DFT results

We ran PBEsol on D0a TiCu3 and found that its lowest optical-branch frequency at the BZ center (negative for an imaginary mode) is 117.7 cm^-1.
When monoclinic MnPtSe4 [P2/m, no. 10] is calculated with r2SCAN+rVV10, the incompressibility is 34 GPa.
We ran r2SCAN+rVV10 on AuS [C2/m] (at 600 K) and found that its frequency at 50% cumulative lattice thermal conductivity for 100 nm grains is 93 cm^-1 and its frequency at 90% cumulative lattice thermal conductivity for 100 nm grains is 140 cm^-1.
When TaN-terminated Ta2N(10−11) with a Ca(001) overlayer is calculated with r2SCAN+rVV10, the W_sep is 1.83 J m⁻², the work of adhesion Wad (at most 2γ_metal) is 1.10 J m⁻², the angle of contact is 0 ° and the equilibrium interfacial distance d0 is 1.79 Å.
When monoclinic In2Ti2O7 [C2/m, no. 12] (biaxially strained by -3% in the (001) plane) is calculated with optB88-vdW, the V/N is 13.8 A^3/atom.
When tetragonal Tl4GeBr6 [P4/mnc, no. 128] is calculated with r2SCAN+rVV10, the zz component of the Tl electric-field-gradient tensor in its principal axis system is -4.27 ×10²¹ V/m², the (Vxx − Vyy)/Vzz at the Tl site is 0.48, the zz component of the Ge electric-field-gradient tensor in its principal axis system is -3.48 ×10²¹ V/m², the (Vxx − Vyy)/Vzz at the Ge site is 0.00, the Ge quadrupolar coupling constant CQ (absolute value) is 16.5 MHz and the highest Ge NQR frequency is 2.75 MHz.
When monoclinic Pd2As2O7 [C2/c, no. 15] is calculated with r2SCAN, the G-modulus is 26.0 GPa, the tensile modulus is 67.2 GPa, the Poisson's coefficient ν is 0.29, the crystallographic density Dx is 5.30 g/cm3, the bulk modulus B is 48.4 GPa and the elastic anisotropy index Aᵁ is 5.4.
We ran HSE06 on aluminum on the silicon site in zircon-type ZrSiO4 (remark: further charges may be stable) and found that its no-phonon line energy for electron trapping by the defect in charge state 0 is 5.82 eV, its Franck–Condon relaxation energy on electron trapping by the 0 charge state is 1.36 eV, its mean phonon energy ħω for electron capture at q = 0 is 63 meV, its HR factor S, lower limit (e⁻ capture, charge state 0) is 21.8, its classical ΔEb for nonradiative electron capture at charge 0 is 3.64 eV and its PL band maximum ħω_max for radiative capture of a CBM electron in charge state 0 is 4.45 eV.
When molybdenum on the vanadium site in triclinic BiZn2VO6 [P-1, no. 2] is calculated with r2SCAN with HSE06 band edges, the zero-phonon line for hole capture in charge state 0 is 3.12 eV, the Franck-Condon shift dFC for capture of a hole by a center of charge 0 is 0.84 eV, the mean phonon energy ħω for hole capture at q = 0 is 78 meV, the lower-bound Huang-Rhys factor for capture of a hole by the defect with charge 0 is 10.7, the crossing-point barrier for nonradiative multiphonon hole capture by the center in charge state 0 is 1.55 eV and the luminescence peak if a centre of charge 0 captures a hole radiatively is 2.28 eV.
We ran r2SCAN on SrAuGa2Ge [Imm2] and found that its G-modulus is 20.0 GPa, its tensile modulus is 54.6 GPa, its Poisson's coefficient ν is 0.37, its crystallographic density Dx is 7.70 g/cm3, its bulk modulus B is 67.5 GPa and its elastic anisotropy index Aᵁ is 0.99.
We ran r2SCAN on monoclinic Ti3Nb2C4 [C2/m, no. 12] and found that its crystallographic density Dx is 5.98 g/cm3, its energy relative to competing phases is 4 meV/atom, its cohesive energy of the solid is 7.24 eV atom⁻¹ and its electronic density of states at the Fermi level N(EF) is 0.31 per eV per atom.
When AlF3(01-12) [R-3c] deposited on Ta(110) [Im-3m] is calculated with r2SCAN+rVV10 (remark: this method missed its lab check), the total (electronic + ionic) dielectric constant of the film's bulk phase along the interface normal is 4.84 and the bulk high-frequency dielectric constant of the film material along the film normal is 1.98.